We ran r2SCAN on TbAl2Ge2 (space group #164) and found that its superconducting Tc at mu* = 0.10 in the absence of 4f moments is 0.13 K and its superconducting Tc at mu* = 0.16 in the absence of 4f moments is 0.00 K.
When popovite (Cu5O2(AsO4)2) is calculated with HSE06, the total magnetic moment per atom is 0.0 μ_B/atom.
When the (0 0 1) surface plane of DyMoO4Cl (space group #12) (Cl-terminated, with Dy, 2 O, O and Mo beneath, from the bulk band edges) is calculated with HSE06 (remark: 4f levels left out), the CBM depth below vacuum is 5.8 eV.
When Ba2Pd4AlSn (space group P-3m1) is calculated with r2SCAN, the shear modulus G is 21.5 GPa, the E-modulus is 57.5 GPa, the ν is 0.34, the mass density is 7.01 g/cm3, the hydrostatic bulk modulus is 57.1 GPa and the universal anisotropy index A^U is 0.94.
We ran r2SCAN on CaSi2B2O8 (space group P-1) and found that its position of the strongest infrared absorption band is 1030 cm-1, its infrared intensity I_IR of the strongest IR-active phonon is 1008 km/mol, its total integrated IR intensity is 12783 km/mol and its largest ω_LO among the polar modes is 1268 cm-1.
When electrons as charge carriers in Tl3BSe3 (space group #11) is calculated with HSE06+SOC, the S (900 K, doping 1e+18 cm⁻³) is -615 μV K⁻¹, the S (900 K, doping 1e+19 cm⁻³) is -429 μV K⁻¹, the S (900 K, doping 1e+20 cm⁻³) is -238 μV K⁻¹ and the S (900 K, doping 1e+21 cm⁻³) is -81 μV K⁻¹.
We ran r2SCAN on CaCrNiP2 (space group I-4m2) and found that its shear modulus G is 37.0 GPa, its E-modulus is 95.5 GPa, its ν is 0.29, its mass density is 4.32 g/cm3, its hydrostatic bulk modulus is 69.1 GPa and its universal anisotropy index A^U is 2.1.
We ran r2SCAN on ScRhZn4 (space group #216) (+2.4% strain along [001], no Poisson relaxation) and found that its lowest zone-center optical phonon frequency (negative if imaginary) is 91.44 cm-1.
When electrons in Sr2Cu2O5 (space group Pbam) is calculated with HSE06+SOC, the largest ratio of power factor to scattering time at 300 K is 9.5 ×10¹⁰ W/(m K² s), the largest ratio of power factor to scattering time at 600 K is 27 ×10¹⁰ W/(m K² s) and the largest ratio of power factor to scattering time at 900 K is 45 ×10¹⁰ W/(m K² s).
When a bilayer with In2Se3-tet on top of MgAl2Se4 is calculated with r2SCAN+rVV10 with HSE06 band edges, the E_c(In2Se3-tet) - E_c(MgAl2Se4) is -0.730 eV.
When K4AgPu3Se8 (space group R-3m) is calculated with r2SCAN+rVV10, the calculated fundamental gap including spin–orbit effects is 0.00 eV.
When N on O's site in Nb2O2(Se2O5)(SeO3)2 (space group Pc) (site 2a at 0.18 0.01 0.05, in the growth that favours it most) is calculated with r2SCAN with HSE06 band edges, the defect formation energy of the +2 charge state for E_F at the valence band edge is 1.76 eV, the defect formation energy of the 0 charge state for E_F at the valence band edge is 4.46 eV and the defect formation energy of the -1 charge state for E_F at the valence band edge is 5.55 eV.